TaPd5 (No. 65), (010) surface, sites: 1 by RPA, on RPBE's structures => oxygen adsorption energy in the random phase approximation 1.22 eV, E_ads^RPA(CO) -0.71 eV, ΔE_O* − ΔE_CO* at the RPA level 1.93 eV